Simulation summary

We ran DFT (r2SCAN) on the (111) surface of TaTc (space group Pm-3m) and found that its surface formation energy is 3.57 J m⁻².
When a neutral native Y interstitial in PtRh2Y5 (space group Fmmm, orthorhombic) (32-atom supercell, elemental reference states) is calculated with MS-B86bl (remark: doubtful: it includes the strain energy of another functional's geometry), the formation enthalpy is 2.85 eV.
When a-Si-B-O-N (cation ratio Si:B = 65:35, N/(N+O) = 0.21) is calculated with r2SCAN+rVV10 (remark: a learned potential made the glass; the cells have voids), the longitudinal sound velocity is 6.09 km s⁻¹ and the shear-wave velocity VS is 3.56 km s⁻¹.
When Na3SbO3 (space group I-43m, cubic) (T = 300 K) is calculated with DFT (r2SCAN), the κL (isotopically pure) is 3.0 W/m·K, the CV is 2.32 MJ/(m³ K), the Cv-weighted anharmonic phonon linewidth as % of frequency is 2.8 and the third- to second-order force ratio F3/F2 in percent at classical thermal displacements is 21.
When a BiCa2O4(011) slab (space group Pbam, orthorhombic) is calculated with DFT (r2SCAN), the WF is 3.94 eV.
When C12H16Br2CuN4O4 (space group P21/c, monoclinic) is calculated with r2SCAN+rVV10, the valence-band separation Ev1 − Ev2 within the VBM spin channel is 0.00 eV and the energy distance to the opposite-spin VBM is 0.32 eV.
We ran r2SCAN+U on Ca2CoTeO6 (space group P21/c) and found that its magnetic transition temperature (MFA) is 12 K, its Curie-Weiss temperature θCW is -21 K, its energy span of the magnon dispersion is 3.1 meV, its maximum magnon velocity is 0.55 km s⁻¹ and its slowest magnon speed is 0.20 km s⁻¹.
When Zr2CI2 (space group P-3m1, trigonal) is calculated with r2SCAN+rVV10, the energy barrier for interlayer sliding is 1.77 meV/Å^2 and the energy barrier for interlayer sliding at the more resistant gap if two exist is 1.77 meV/Å^2.